Computed values

Pt2Rh2La5 (space group Cmce, no. 64)
functional: r2SCAN
width of hyperbolic range: 0.00 eV
mean interband ε2 from 800 to 2500 nm: 49